When Mg on Al's site in amorphous HfAl2O5 (mean over sites) is calculated with HSE (remark: this method failed its lab check; a learned potential made the glass), the (0/-) thermodynamic transition level above the valence band edge is 1.02 eV and the (0/-) thermodynamic transition level below the conduction band edge is 4.71 eV.

We ran r2SCAN+rVV10 on ZnMoPoO6 (P21212) and found that its E_above_hull is 32 meV atom⁻¹, its cohesive energy (E_coh) is 4.73 eV/atom, its density ρ is 6.62 g/cm³ and its formation energy with SOC is -1.641 eV/atom.

When an In antisite on the Al site (In(Al)) in ordered In0.75Al0.25As (P-43m) (at the chemical potential limit most favorable to the defect) is calculated with r2SCAN+rVV10 with HSE06 band edges, the energy of formation for net charge 0 with the electron chemical potential at the VBM is -0.04 eV.

We ran r²SCAN on Ru3CoAs8 (P2/m) and found that its average partial charge on cobalt by Bader partitioning is 0.19 e, its average partial charge on ruthenium by Bader partitioning is 0.03 e and its average partial charge on arsenic by Bader partitioning is -0.04 e.